Compound & Symmetry & Method & Result \\
\hline
Al2ZnTi & I4/mmm, #139 & PBEsol+SOC & density of states within about 0.2 eV of the Fermi level 0.827 states/eV per atom; mean Fermi velocity 3.750 10⁵ m/s \\
Re8WC & P3m1, #156 & DFT (r2SCAN) & calculated band gap 0.0 eV \\